| crystal | space group | theory | result |
|---|---|---|---|
| intermetallic NbAg<sub>2</sub>Au | I4/mmm, No. 139 | r2SCAN | volume of the conventional unit cell (8 atoms) 137.7 Å³ |
| copper tantalum sulfide (CuTaS<sub>3</sub>) | Pnma, No. 62 | r²SCAN+D4 | volume of the conventional unit cell 391.0 Å³; number of atoms in the cell 20 |
| HfGeSe6 | C2/m | r²SCAN+rVV10 | volume of the conventional unit cell (Z = 4) 791.7 Å³ |
| vanadium sulfide (V<sub>13</sub>S<sub>25</sub>) | P-3, No. 147 | r2SCAN | volume of the conventional unit cell (Z = 2) 1388 Å³ |
| Li<sub>2</sub>TlAsS<sub>4</sub> | I-42m, No. 121 | PBEsol | volume of the conventional unit cell (16 atoms) 346.4 Å³ |
| C<sub>10</sub>F<sub>8</sub>N<sub>2</sub> | P2<sub>1</sub>/c, No. 14 | rVV10 | volume of the conventional unit cell (40 atoms) 513.4 Å³ |
| Zr2PbO2 | I4/mmm | MACE-MPA-0 (machine-learned potential) | volume of the conventional unit cell 162.2 Å³; number of atoms in the cell 10; volume per atom 16.22 Å³ |
| monoclinic KO<sub>3</sub>Cl | - | LAK | volume of the conventional unit cell (Z = 2) 161.9 Å³ |
| intermetallic LiPdCu<sub>6</sub> | I4/mmm, No. 139 | r2SCAN | volume of the conventional unit cell (16 atoms) 190.7 Å³; volume per atom 11.92 Å³ |
| Mg2RhSb | F-43m | r2SCAN | volume of the conventional unit cell (Z = 4) 286.9 Å³; volume per atom 17.93 Å³ |
| ZrSnSe4 | Imm2 | r²SCAN+rVV10 | volume of the conventional unit cell 317.9 Å³; number of atoms in the cell 12 |
| LaTh | Fd-3m | r²SCAN+rVV10 | volume of the conventional unit cell (32 atoms) 1052 Å³; volume per atom 32.89 Å³ |
| strontium phosphide (SrP<sub>3</sub>) | C2/m, No. 12 | LDA | volume of the conventional unit cell (Z = 4) 330.4 Å³ |
| magnesium cadmium beryllium selenide (Mg<sub>3</sub>Cd<sub>2</sub>BeSe<sub>6</sub>) | P3m1, No. 156 | PBEsol | volume of the conventional unit cell 303.9 Å³; number of atoms in the cell 12 |
| intermetallic AuAg<sub>2</sub> | Immm, No. 71 | PET-OMAD-S (machine-learned potential) | volume of the conventional unit cell (6 atoms) 100.2 Å³; volume per atom 16.70 Å³ |
| rock-salt lanthanum monoantimonide | Fm-3m, No. 225 | r²SCAN+rVV10 | volume of the conventional unit cell 278.6 Å³; number of formula units Z 4; volume per atom 34.83 Å³ |
| Ca<sub>2</sub>SiTe<sub>4</sub> | Cmmm, No. 65 | mBEEF | volume of the conventional unit cell 489.2 Å³; number of formula units Z 2 |
| ordered Hf<sub>0.25</sub>Ti<sub>0.75</sub>N | C2/m, No. 12 | PBEsol | volume of the conventional unit cell 158.0 Å³; number of atoms in the cell 16 |
| intermetallic MnFe<sub>3</sub> | R-3m, No. 166 | MACE-MPA-0 (machine-learned potential) | volume of the conventional unit cell (hexagonal axes, Z = 3) 137.2 Å³ |
| BiInS3 | R-3 | PBEsol | volume of the conventional unit cell (hexagonal axes) 733.9 Å³; number of atoms in the cell 30 |
| Mg<sub>11</sub>InSe<sub>4</sub>S<sub>8</sub> | P1, No. 1 | r²SCANh | volume of the conventional unit cell (48 atoms) 1156 Å³; volume per atom 24.09 Å³ |
| carbon diselenide | Cmce, No. 64 | r²SCAN+D3(BJ) | volume of the conventional unit cell (Z = 4) 346.6 Å³ |
| In<sub>4</sub>NSb<sub>3</sub> | R3m, No. 160 | PET-OMAD-S (machine-learned potential) | volume of the conventional unit cell (hexagonal axes, 24 atoms) 704.2 Å³; volume per atom 29.34 Å³ |
| intermetallic Mn<sub>2</sub>CoGa | P4/mmm, No. 123 | MS2 | volume of the conventional unit cell (4 atoms) 50.17 Å³ |
| strontium bismuth iodide (SrBiI) | P4/nmm, No. 129 | rev-vdW-DF2 | volume of the conventional unit cell 211.0 Å³; number of formula units Z 2; volume per atom 35.16 Å³ |
| barium strontium titanium oxide (Ba<sub>3</sub>SrTi<sub>4</sub>O<sub>12</sub>) | I4mm, No. 107 | r2SCAN | volume of the conventional unit cell 508.4 Å³; number of atoms in the cell 40 |
| magnesium orthotellurate | R-3, No. 148 | r²SCAN+rVV10 | volume of the conventional unit cell (hexagonal axes) 655.8 Å³; number of atoms in the cell 60; volume per atom 10.93 Å³ |
| B1 strontium monoselenide | - | r²SCAN+rVV10 | volume of the conventional unit cell 243.3 Å³; number of formula units Z 4 |
| Ga<sub>3</sub>AlP<sub>3</sub>Sb | Pmm2, No. 25 | PBE | volume of the conventional unit cell 184.6 Å³; number of formula units Z 1 |
| scandium aluminum indium nitride (Sc<sub>2</sub>AlInN<sub>4</sub>) | Pmmm, No. 47 | MACE-MPA-0+D3(BJ) (machine-learned potential) | volume of the conventional unit cell 87.59 Å³; number of formula units Z 1 |
| HfTi2N3 | P-3m1 | PBE | volume of the conventional unit cell 62.10 Å³; number of formula units Z 1 |
| HfSnO4 | Cmmm | rSCAN | volume of the conventional unit cell (12 atoms) 146.7 Å³ |